* Ga2 Pd1 Sc1 [Cmcm, orthorhombic], (001) facet, Ga termination above ScPd: DFT-r2SCAN electron work function 4.17 eV
* As1 B3 P2 [Imm2, orthorhombic]: HSE06+D3 calculated smallest direct gap 2.52 eV, calculated Eg (with SOC) 1.77 eV, density 3.95 g/cm3, formation energy ΔEcp relative to the most competing phases 6 meV/atom
* Cu4Mo5O17 [P-1], (1-10) surface, ending in O over Cu, O and 2 O, from the bulk band edges: DFT-HSE06 conduction band minimum below the vacuum level 5.04 eV
* Zr3RuCd2 [P4/mmm], on the lattice of Ti3RuCd2: DFT-r2SCAN mean nearest-neighbor separation 2.798 Å, d_avg (Zr site to first-shell neighbours) 2.935 Å
* La6BiSe8 [Fm-3m]: DFT (LDA) volume per atom 28.5 A^3/atom
* AgAuAl2O4 [P2/m]: DFT-HSE06 calculated energy band gap 2.04 eV
* As2 Mo1 Se1 [P-1, triclinic], (103) facet: DFT-r2SCAN surface energy 0.57 J/m^2
* Lu3Y5O12 [P1]: DFT-r2SCAN electronic dielectric constant 3.79, phonon contribution to the static permittivity 9.00, refractive index 1.95, birefringence 0.002, sub-gap reflectivity R 0.103, electronic polarizability αe 33.4 Å³ per formula unit
* Cu2InGaTe2Se2 [C2], interstitial H: r²SCAN+rVV10 with HSE06 band edges transition level ε(−/+) measured from the VBM 0.60 eV, transition level ε(−/+) measured down from the CBM 0.37 eV
* CuIn3P2Te2 [P-4m2], holes: r²SCAN + spin-orbit coupling (remark: The undoped crystal's own electrons and holes change the coefficient by 10 μV/K or more up to 10¹⁹ per cm³ at 600 K and up to 10¹⁹ at 900 K, and the second set's often at heavier doping and lower temperature too. Those values, of which some even have their sign reversed, hang on the gap, and on giving electrons and holes the same relaxation time. r2SCAN usually makes a gap too narrow. HSE06 gives these bands a gap of 0.66 eV) maximum PF/τ at 300 K 8.4 ×10¹⁰ W/(m K² s), maximum PF/τ at 600 K 26 ×10¹⁰ W/(m K² s), maximum PF/τ at 900 K 43 ×10¹⁰ W/(m K² s)
* Co1 Ir1 O6 Pb1 [P312, trigonal]: DFT-r2SCAN volume per atom 12.0 A^3/atom
* RbEuGaTe3 [Cmcm]: DFT-HSE06 calculated smallest direct gap 0.51 eV
* film of Ag(001) on calcite-structured MgCO3(10−14): r²SCAN+rVV10 (remark: this method failed a lab check: a work of adhesion's change between two substrates) reversible work per unit area to separate the interface into two free surfaces 0.470 J/m^2, work of adhesion (lesser of the work of separation and twice the metal surface energy) 0.472 J/m^2, Young–Dupré contact angle 129 deg
* Ca1 O8 P2 Si1 [C2/c, monoclinic], uniaxial strain ∥ [001]: -2.4%: DFT-r2SCAN energy relative to the unstrained structure 3.378 meV/atom, σ (uniaxial, tension positive) -3.646 GPa
* Na2ZnGeO4 [Pc]: DFT-r2SCAN maximum thickness-shear mode (TSM) coupling k² 22.8 %, maximum e31,f 1.13 C/m², maximum piezoelectric energy-harvesting FOM (e31,f)²/(ε_0ε_r) 19.0 GPa
* Ba1 Ga2 S2 Se2 [Cccm, orthorhombic]: r²SCAN+rVV10 and r²SCAN ν of the strongest IR band 287 cm-1, highest infrared intensity among the vibrational modes 712 km/mol, combined IR intensity of all vibrational modes 1763 km/mol, wavenumber of the highest-lying longitudinal polar phonon 366 cm-1
* tribarium diarsenate [R-3m, rhombohedral], native arsenic interstitial (As(i)): r²SCAN with HSE06 band edges ZPL position for electron capture by a center of charge +3 3.41 eV, Franck-Condon shift dFC for capture of an electron by a center of charge +3 2.36 eV, mean phonon energy ħω for electron capture at q = +3 36 meV, lower bound on the Huang–Rhys factor S for electron capture in charge state +3 66.4, PL peak position for radiative electron capture by the +3 charge state 1.05 eV
* Au1 Cu2 Mg3 Y3 [P-62m, hexagonal]: DFT-r2SCAN reflection dip wavelength λ_dip 420 nm, minimum reflectance of the dip 49 %
* Ba2 S3 [Cm, monoclinic]: r²SCAN+rVV10 shifted to the HSE06 gap absorption threshold for vertical transitions at α = 1 μm⁻¹ 3.09 eV, calculated blueshift of the absorption onset from the bandgap 0.18 eV, absorption threshold for vertical transitions at α = 10 μm⁻¹ 3.35 eV, direct contribution to the absorption coefficient at 589 nm 0.00 per μm, ideal solar conversion efficiency of a 0.5 micron thick PV cell without phonon-assisted absorption 3.7 %
* Al1 Cu1 P2 Se6 [R3, rhombohedral], bromine substituting for selenium (BrSe), crystallographic site 9b, atomic coordinates (0.01, 0.35, 0.15): r²SCAN+rVV10 with HSE06 band edges E_ZPL (hole capture, initial charge -1) 1.14 eV, structural relaxation energy after a defect of charge -1 captures a hole 0.24 eV, avg. phonon energy (h⁺ capture at q = -1) 14 meV, S (Huang–Rhys, lower bound) for h⁺ capture at q = -1 17.6, classical nonradiative hole-trapping barrier (defect charge -1 before capture) 0.84 eV, luminescence band maximum for radiative capture of a hole by the defect with charge -1 0.90 eV
* N3 Sr1 W1 [P1, triclinic]: DFT-r2SCAN total magnetic moment per atom 0.00 Bohr magnetons per atom
* As2 Cd2 Sr6 Te5 [R-3m, rhombohedral]: r²SCAN+rVV10 total magnetic moment per atom 0.00 Bohr magnetons per atom
* Cu6 Nb1 S8 Ta1 [P-4m2, tetragonal]: DFT-r2SCAN stiffness coefficient c11 76.9 GPa, stiffness coefficient c12 36.6 GPa, stiffness coefficient c13 14.7 GPa, stiffness coefficient c33 98.8 GPa, stiffness coefficient c44 20.2 GPa, stiffness coefficient c66 42.1 GPa
* Cu3 Ge2 Si1 Ti3 [P-62m, hexagonal]: optPBE-vdW density of states within about 0.2 eV of the Fermi energy 0.837 states/eV per atom